{"formula": "SiSe2", "sg": "C2", "xc": "DFT-PBEsol", "avg. NN distance at the Se site (2 neighbors) [Å]": 2.303}